DFT results

compound & space group & case & functional & remark & result & measured \\
\hline
W4Nb3ReSn4 & Amm2 & - & PET-OMat-S (machine-learned potential) & without LO-TO splitting & top zone-centre optical mode 220 cm⁻¹ & - \\
BaSr2Ga2Sn2 & Immm & - & HSE06 & - & computed VBM–CBM gap 0.00 eV & - \\
Cs$_2$Sr$_2$BiSb & P4mm, tetragonal & - & r2SCAN+rVV10 & - & density of states effective mass for electrons 0.22 m₀; effective density of states for electrons at T = 300 K 2.6e+18 cm^-3; energy distance from the lowest conduction band to the next 0.38 eV; effective hole mass 1.5 m₀; density of states effective mass of holes 1.7 m₀; effective density of states in the valence band at 300 K 5.6e+19 cm^-3 & - \\
CuAu-I-type MnPd & - & - & r2SCAN & without LO-TO splitting & top zone-centre optical mode 224 cm⁻¹ & - \\
GdC$_2$ & I4/mmm, tetragonal & - & LDA & in its own antiferromagnetic order & total magnetic moment per atom 0.00 μB per atom & - \\
chalcopyrite CdSiAs$_2$ & - & - & r2SCAN+rVV10 & - & calculated density 5.09 g cm⁻³; energy above the convex hull of competing phases -49 meV atom⁻¹; atomization energy per atom 3.26 eV atom⁻¹ & density = 5.12 g/cm³ (chalcopyrite, from lattice constants) \\
Ti4AuSiN2 & P-6m2 & - & r2SCAN & - & bare intraband plasma frequency ħω_p 3.36 eV; smallest principal value of unscreened ħω_p 1.64 eV; energy of the lowest plasmon mode 15.24 eV; solar absorptance at zero transmittance 40 %; VLT (10 nm film) 22 %; width of the hyperbolic frequency range 0.00 eV & - \\
Ag$_2$PdSnF$_8$ & P$\bar{1}$, triclinic & p-type conduction & HSE06 with spin–orbit coupling & The holes are so heavy that they may hop rather than move in bands, which the calculation assumes & Seebeck coefficient at 300 K and a carrier concentration of 1e+18 cm⁻³ 764 μV/K; Seebeck coefficient at 300 K and a carrier concentration of 1e+19 cm⁻³ 566 μV/K; Seebeck coefficient at 300 K and a carrier concentration of 1e+20 cm⁻³ 368 μV/K; Seebeck coefficient at 300 K and a carrier concentration of 1e+21 cm⁻³ 171 μV/K & - \\
ordered Hg$_{0.2}$Cd$_{0.8}$Te & R3m, rhombohedral & - & HSE06+D3 & - & atomic volume 33.5 Å³ per atom & - \\
amorphous MgAl2O4 & - & W on Al's site, mean over sites & HSE06 & this method failed its lab check; a learned potential made the glass & ε(+3/+2) − E$_v$ 1.88 eV; E$_c$ − ε(+3/+2) 3.30 eV; ε(+2/+1) − E$_v$ 2.90 eV; E$_c$ − ε(+2/+1) 2.28 eV; ε(+1/0) − E$_v$ 3.85 eV; E$_c$ − ε(+1/0) 1.32 eV & - \\
La$_3$Ag$_2$Al$_9$ & Immm, orthorhombic & - & r2SCAN & - & interband ε$_2$ at 3 eV 15; interband ε$_2$ at 5 eV 7.6 & - \\
MgHgZn2S4 & I-42m & holes & HSE06 with spin–orbit coupling & - & largest ratio of power factor to scattering time at 300 K 16 ×10¹⁰ W/(m K² s); largest ratio of power factor to scattering time at 600 K 51 ×10¹⁰ W/(m K² s); largest ratio of power factor to scattering time at 900 K 81 ×10¹⁰ W/(m K² s) & - \\
KEr(SO4)2 & P21/c & (021) surface, ending in K (out of KS) over O, O, K, O, S (out of KS) and S, from the bulk band edges & HSE06 & 4f levels left out & conduction band minimum below the vacuum level 0.14 eV & - \\
SrTiO$_3$/LaAlO$_3$ heterojunction, coherently strained to (001)-oriented NdGaO$_3$ & - & - & a dielectric-dependent hybrid with spin–orbit coupling & this method failed a lab check: barrier for electrons & E$_c$(LaAlO$_3$) - E$_c$(SrTiO$_3$) 1.732 eV & - \\
BiSbTe$_3$ & P2/m, monoclinic & Cr substituting for Bi (Cr$_{Bi}$) & HSE06 & - & ZPL energy for hole capture by the -1 charge state 0.35 eV; relaxation energy E$_{rel}$ (hole capture, initial charge -1) 0.31 eV; mean energy of the phonons coupled to hole capture by a centre of charge -1 9 meV; lower-bound Huang-Rhys factor for capture of a hole by the defect with charge -1 33.1; classical activation energy for non-radiative capture of a hole by the defect with charge -1 0.00 eV & - \\
Y4Al2S & C2/m & - & r2SCAN & - & second-order elastic constant C$_{11}$ 73.9 GPa; second-order elastic constant C$_{12}$ 59.9 GPa; second-order elastic constant C$_{13}$ 50.2 GPa; second-order elastic constant C$_{22}$ 94.3 GPa; second-order elastic constant C$_{23}$ 43.3 GPa; second-order elastic constant C$_{33}$ 132 GPa & - \\
Bi2Mg4O9 & P-3c1 & interstitial Mg, in equilibrium with the phases into which the crystal would decompose & r2SCAN with HSE06 band edges & further charges may be stable & defect formation energy ΔH$_D$,q (q = +2, E$_F$ = E$_V$) -2.34 eV & - \\
KTlCu$_4$Nb$_2$S$_8$ & Pm, monoclinic & (100) biaxial strain, ε = -1% & r2SCAN & - & average high-frequency dielectric constant 5.801; directionally averaged long-wavelength refractive index 2.408 & - \\
TiSb3S8 & R-3m & at 600 K & r2SCAN+rVV10 & - & cutoff frequency for 50% of the phonon heat transport in 100 nm grains 44 cm⁻¹; cutoff frequency for 90% of the phonon heat transport in 100 nm grains 137 cm⁻¹ & - \\
NaRhS$_2$ & P$\bar{3}$m1, trigonal & under uniaxial strain of +1% in the [11$\bar{2}$0] direction & r2SCAN+D3(BJ)-ATM & - & min. optical phonon freq. at Γ (imag. as negative) 136.8 cm⁻¹; average high-frequency dielectric constant 9.637; directionally averaged long-wavelength refractive index 3.104 & - \\
LaPdAuAl$_2$ & P4/nmm, tetragonal & - & r2SCAN & - & lightness in the CIE L*a*b* color space 80; a* value 1; color parameter b* 2; CIELAB chroma C* 3 & - \\
ZrMnIr$_2$ & P4/mmm, tetragonal & - & r2SCAN & - & highest spin moment in any atom-centred sphere 3.91 μB & - \\
non-crystalline Zr$_{18.18}$Al$_{18.18}$O$_{63.64}$ & - & C interstitial (C$_{i}$), mean value for the sites sampled & HSE06 & this method failed its lab check; a learned potential made the glass & ε(+2/0) − E$_v$ 3.45 eV; E$_c$ − ε(+2/0) 1.82 eV; ε(0/-2) − E$_v$ 3.59 eV; E$_c$ − ε(0/-2) 1.68 eV; ε(-2/-4) − E$_v$ 4.22 eV; E$_c$ − ε(-2/-4) 1.05 eV & - \\
In$_3$AlSb$_2$As$_2$ & R3m, rhombohedral & (0001) biaxial strain, ε = -1.2% & MACE-MPA-0 (machine-learned potential) & - & min. optical phonon freq. at Γ (imag. as negative) 27.83 cm⁻¹ & - \\